With DD-r2SCANH, we obtain for CaAl₂Si₂O₈ (No. 165) an excess of the least direct gap over the band gap by DD-r2SCANH of 0.00 eV.

Calculations on Ca2ScSbO6 (P21/c) with DD-r2SCANH with spin-orbit coupling yield an excess of the least direct gap over the band gap by DD-r2SCANH of 0.19 eV.